DFT (r2SCAN) run on Ba3Bi4O12 in Im-3m, (110) surface, ending in half a plane of Ba2Bi2 over O finished: shift of the outer Ba atoms toward the vacuum, relative to the slab midplane = -0.20 Å, shift of the outer Bi atoms toward the vacuum, relative to the slab midplane = -0.49 Å
DFT (r2SCAN) run on indium iodate in P6_3 finished: compression modulus = 28 GPa